Computed values

crystal & symmetry & theory & remark & result \\
\hline
VFe2 & P-3m1 & DFT (PBEsol) & - & unit cell volume 33.09 Å³; number of formula units Z 1 \\
V2Re & I4/mmm & DFT-LDA & - & unit cell volume 77.94 Å³; number of formula units Z 2; volume per atom 12.99 Å³ \\
Al4CO4 & Cmc21 & r2SCAN meta-GGA & - & unit cell volume 445.7 Å³; number of formula units Z 4 \\
K3NaSn3Se8 & P4/nbm & DFT (PBE) & - & unit cell volume 975.6 Å³; number of formula units Z 2 \\
Mg4CuGa & C2/c & DFT (PBEsol) & - & unit cell volume (Z = 4) 460.6 Å³ \\
wurtzite CdO & - & DFT-LDA & - & unit cell volume (Z = 2) 63.27 Å³ \\
Ti2MoRh & Fm-3m & PET-OMat-S (machine-learned potential) & - & unit cell volume (Z = 4) 243.3 Å³; volume per atom 15.21 Å³ \\
Mg2NiTe3 & P6322 & MACE-MPA-0 (machine-learned potential) & not the ground state & unit cell volume (12 atoms) 292.7 Å³; volume per atom 24.39 Å³ \\
HfPt2Au & I4/mmm & PET-MAD-S 1.6 (machine-learned potential) & - & unit cell volume 133.7 Å³; number of formula units Z 2 \\
Hf3Ge2 & P4/mbm & rVV10 & - & unit cell volume (Z = 2) 192.7 Å³ \\
Hf3Re2Ag & P4/mmm & r2SCAN meta-GGA & - & unit cell volume 110.0 Å³; number of formula units Z 1 \\
Cs2SnBr4I2 & I4/mmm & BLYP & - & unit cell volume 851.7 Å³; number of formula units Z 2 \\
berthierite (FeSb2S4) & - & PET-OMAD-S (machine-learned potential) & - & unit cell volume 532.1 Å³; number of atoms in the cell 28; volume per atom 19.00 Å³ \\
Al2OTe2 & Imm2 & DFT (PBEsol) & - & unit cell volume 275.4 Å³; number of atoms in the cell 10; volume per atom 27.54 Å³ \\
CsHgBr3 & Pm-3m & r2SCAN meta-GGA & doubtful & unit cell volume 176.5 Å³; number of atoms in the cell 5 \\
Sn4CGe3 & Amm2 & DFT-LDA & - & unit cell volume (16 atoms) 382.8 Å³ \\
HfNb4C5 & R-3m & PET-OMat-S (machine-learned potential) & - & unit cell volume (hexagonal axes) 348.9 Å³; number of atoms in the cell 30 \\
Nb2ReAu2 & I4/mmm & DFT (PBEsol) & - & unit cell volume (Z = 2) 165.3 Å³ \\
CaAl2GaSi & I4mm & r2SCAN meta-GGA & - & unit cell volume (Z = 2) 193.0 Å³ \\
NiCuGa & Amm2 & DFT (PBEsol) & - & unit cell volume (Z = 4) 165.7 Å³ \\
Y2NiPd & P21/m & r2SCAN meta-GGA & - & unit cell volume 169.7 Å³; number of atoms in the cell 8 \\
InTi4N5 & R-3m & r2SCAN meta-GGA & - & unit cell volume (hexagonal axes, Z = 3) 330.9 Å³ \\
RbPbPS4 & P212121 & r2SCAN meta-GGA & - & unit cell volume (Z = 4) 776.2 Å³ \\
LaMo2O6 & P21 & r2SCAN+U & - & unit cell volume (18 atoms) 251.5 Å³ \\